Calculated properties

PET-OMat-S (machine-learned potential) predicts that VTa2Se4 in C2/m (remark: without LO-TO splitting) has a highest-frequency Γ mode without LO–TO splitting of 264 1/cm.
r2SCAN+rVV10 predicts that triclinic C₇H₁₆ClN₃SSn in P-1 has a number of electrons in occupied 5p states per Sn atom of 1.4, a mean energy of the filled tin 5p states measured from the valence band edge of -3.07 eV, a number of electrons in occupied 2p states per C atom of 3.0, a mean energy of the filled carbon 2p states measured from the valence band edge of -4.94 eV, a number of electrons in occupied 3p states per S atom of 4.3 and a mean energy of the filled sulfur 3p states measured from the valence band edge of -2.43 eV.
HSE06 predicts that orthorhombic K₂NaAlSb₂ in Ibam has a calculated electronic band gap of 1.64 eV.
r2SCAN predicts that tetragonal La₂AuGa₁₀ in I4/mmm has a ρλ product along the least favorable axis of 86.9 ×10⁻¹⁶ Ω m².